First-principles data

r²SCAN run on ThCr2Si2-type LaNi2As2 finished: ratio of absorption cross-section to particle volume for a small sphere suspended in water at wavelengths of 400 to 700 nm = 21 μm²/μm³, ratio of absorption cross-section to particle volume for a small sphere suspended in water at wavelengths of 700 to 1350 nm = 6.0 μm²/μm³
r²SCAN run on La2Ir3PdGe4 in P-4m2, #115 finished: ratio of absorption cross-section to particle volume for a small sphere suspended in water at wavelengths of 400 to 700 nm = 21 μm²/μm³, ratio of absorption cross-section to particle volume for a small sphere suspended in water at wavelengths of 700 to 1350 nm = 5.5 μm²/μm³
r²SCAN run on W5Mn in Cmmm, #65 finished: ratio of absorption cross-section to particle volume for a small sphere suspended in water at wavelengths of 400 to 700 nm = 12 μm²/μm³, ratio of absorption cross-section to particle volume for a small sphere suspended in water at wavelengths of 700 to 1350 nm = 3.4 μm²/μm³
r²SCAN run on La3PtN in Pnma, #62 finished: ratio of absorption cross-section to particle volume for a small sphere suspended in water at wavelengths of 400 to 700 nm = 24 μm²/μm³, ratio of absorption cross-section to particle volume for a small sphere suspended in water at wavelengths of 700 to 1350 nm = 7.6 μm²/μm³
r²SCAN run on Y2Pd2Zn3 in C2/m, #12 finished: ratio of absorption cross-section to particle volume for a small sphere suspended in water at wavelengths of 400 to 700 nm = 25 μm²/μm³, ratio of absorption cross-section to particle volume for a small sphere suspended in water at wavelengths of 700 to 1350 nm = 4.8 μm²/μm³
r²SCAN run on Zr6SnBi in Amm2, #38 finished: ratio of absorption cross-section to particle volume for a small sphere suspended in water at wavelengths of 400 to 700 nm = 14 μm²/μm³, ratio of absorption cross-section to particle volume for a small sphere suspended in water at wavelengths of 700 to 1350 nm = 4.8 μm²/μm³
r²SCAN run on MgZr4Au5 in P4/mmm finished: ratio of absorption cross-section to particle volume for a small sphere suspended in water at wavelengths of 400 to 700 nm = 25 μm²/μm³, ratio of absorption cross-section to particle volume for a small sphere suspended in water at wavelengths of 700 to 1350 nm = 5.0 μm²/μm³
r²SCAN run on LaMg2Ni in Cmcm finished: ratio of absorption cross-section to particle volume for a small sphere suspended in water at wavelengths of 400 to 700 nm = 17 μm²/μm³, ratio of absorption cross-section to particle volume for a small sphere suspended in water at wavelengths of 700 to 1350 nm = 5.2 μm²/μm³
r2SCAN+rVV10 run on Cs2MgInSb2 in Ibam, #72 finished: ratio of absorption cross-section to particle volume for a small sphere suspended in water at wavelengths of 400 to 700 nm = 12 μm²/μm³, ratio of absorption cross-section to particle volume for a small sphere suspended in water at wavelengths of 700 to 1350 nm = 3.4 μm²/μm³
r²SCAN run on Ba2Zn5Ge3 in Ibam finished: ratio of absorption cross-section to particle volume for a small sphere suspended in water at wavelengths of 400 to 700 nm = 13 μm²/μm³, ratio of absorption cross-section to particle volume for a small sphere suspended in water at wavelengths of 700 to 1350 nm = 6.4 μm²/μm³
r2SCAN+rVV10 run on NiRhSe4 in P2/m, #10 finished: ratio of absorption cross-section to particle volume for a small sphere suspended in water at wavelengths of 400 to 700 nm = 17 μm²/μm³, ratio of absorption cross-section to particle volume for a small sphere suspended in water at wavelengths of 700 to 1350 nm = 4.7 μm²/μm³
r²SCAN run on ZrTaAg in P4/nmm, #129 finished: ratio of absorption cross-section to particle volume for a small sphere suspended in water at wavelengths of 400 to 700 nm = 13 μm²/μm³, ratio of absorption cross-section to particle volume for a small sphere suspended in water at wavelengths of 700 to 1350 nm = 5.3 μm²/μm³